DFT results

SevenNet-0 (machine-learned potential) run on monoclinic AsSb in C2/m, monoclinic finished: unit cell volume (Z = 4) = 218.0 Å³, volume per atom = 27.25 Å³
r2SCAN+rVV10 run on yellow-phase rubidium tin iodide in Pnma, orthorhombic finished: unit cell volume = 825.0 Å³, number of atoms in the cell = 20
rVV10 run on triclinic C4H8N3O4P in P1, triclinic finished: unit cell volume (Z = 1) = 186.1 Å³
SevenNet-l3i5 (machine-learned potential) run on trigonal Zn3SeTe2 in P-3m1, trigonal finished: unit cell volume (6 atoms) = 134.7 Å³
DFT-r2SCAN run on monoclinic aluminum tetraoxycarbide in Cc, monoclinic finished: unit cell volume (Z = 4) = 425.9 Å³
PET-OMat-S (machine-learned potential) run on tetragonal Zr4RhFe in I422, tetragonal finished: unit cell volume = 233.4 Å³, number of atoms in the cell = 12, volume per atom = 19.45 Å³
DFT-r2SCAN run on rhombohedral Ca2In4SO7 in R3m, rhombohedral finished: unit cell volume (hexagonal axes) = 632.4 Å³, number of atoms in the cell = 42
rev-vdW-DF2 run on cubic perovskite potassium magnesium hydride finished: unit cell volume (5 atoms) = 63.70 Å³
DFT (LDA) run on tetragonal AgHg2InTe4 in I-42m, tetragonal finished: unit cell volume (Z = 2) = 531.2 Å³
DFT-PBE run on KNaF2 in P4/mmm finished: unit cell volume = 67.92 Å³, number of formula units Z = 1, volume per atom = 16.98 Å³
r2SCAN+D3(BJ) run on rhombohedral Lu2SnN in R-3m, rhombohedral finished: unit cell volume (hexagonal axes, 12 atoms) = 224.5 Å³, volume per atom = 18.70 Å³
DFT (LDA) run on trigonal Zn2PCl in P3m1, trigonal finished: unit cell volume (4 atoms) = 83.49 Å³
DFT-r2SCAN run on tetragonal AgCuZnSnTe4 in I-4, tetragonal finished: unit cell volume = 485.9 Å³, number of atoms in the cell = 16
DFT-PBEsol run on hexagonal TiIrCo in P63/mmc, hexagonal finished: unit cell volume (Z = 2) = 76.90 Å³
MACE-MPA-0 (machine-learned potential) run on corundum V2O3 in R-3c (remark: doubtful: it relaxed to a cell whose proportions differ from the given one's by over 8%) finished: unit cell volume (hexagonal axes) = 319.6 Å³, number of formula units Z = 6, volume per atom = 10.65 Å³
DFT-PBEsol run on A-type yttrium oxide finished: unit cell volume = 66.25 Å³, number of formula units Z = 1
DFT-r2SCAN run on tetragonal Zr5Zn2Sb in I4/mcm, tetragonal finished: unit cell volume (32 atoms) = 671.7 Å³, volume per atom = 20.99 Å³
DFT-PBEsol run on tetragonal Al3Cu in I4/mmm, tetragonal finished: unit cell volume (8 atoms) = 118.1 Å³, volume per atom = 14.77 Å³
DFT-PBEsol run on cubic Ca8Pt in Fm-3m, cubic finished: unit cell volume (36 atoms) = 1351 Å³
r2SCAN+rVV10 run on cubic BiRhTe in P213, cubic finished: unit cell volume = 279.4 Å³, number of formula units Z = 4, volume per atom = 23.28 Å³
HSEsol run on monoclinic NbPtAg3Pd in Pm, monoclinic finished: unit cell volume = 95.75 Å³, number of atoms in the cell = 6
DFT (LDA) run on GaAlNP in P3m1 finished: unit cell volume (4 atoms) = 59.11 Å³
GFN1-xTB (tight binding) run on Pb5CdTe6 in C2/m finished: unit cell volume = 721.3 Å³, number of atoms in the cell = 24
DFT-PBEsol run on monoclinic Sm2Mg5Ni2Cd in C2/m, monoclinic finished: unit cell volume = 833.6 Å³, number of atoms in the cell = 40
MEAM (force field) run on Cu3Au-type PtCu3 finished: unit cell volume (Z = 1) = 50.87 Å³
DFT-PBEsol run on A15 Mo3Sn finished: unit cell volume = 129.6 Å³, number of formula units Z = 2
DFT-r2SCAN run on tetragonal Hf2Pd3Zn in P4mm, tetragonal finished: unit cell volume (6 atoms) = 100.6 Å³
DFT-r2SCAN run on hexagonal TiOs2 in P63/mmc, hexagonal finished: unit cell volume = 187.2 Å³, number of atoms in the cell = 12
MS-PBEl run on Rb2ZnF6 in Fm-3m finished: unit cell volume (36 atoms) = 682.3 Å³
r2SCAN+rVV10 run on orthorhombic Sr3Bi2O in Cmcm, orthorhombic finished: unit cell volume (Z = 4) = 733.9 Å³, volume per atom = 30.58 Å³
OFR2 run on tetragonal YPd2Ge2 in I4/mmm, tetragonal finished: unit cell volume (10 atoms) = 179.3 Å³
DFT-PBE run on tetragonal Al3As2Sb in I-4m2, tetragonal finished: unit cell volume (12 atoms) = 307.9 Å³